Simulation summary

According to r2SCAN + spin-orbit coupling, p-type conduction in ordered Ga0.75Al0.25P in I-42m has a thermopower at 600 K for a doping level of 1e+18 cm⁻³ of 640 μV/K, a thermopower at 600 K for a doping level of 1e+19 cm⁻³ of 442 μV/K, a thermopower at 600 K for a doping level of 1e+20 cm⁻³ of 250 μV/K and a thermopower at 600 K for a doping level of 1e+21 cm⁻³ of 89 μV/K.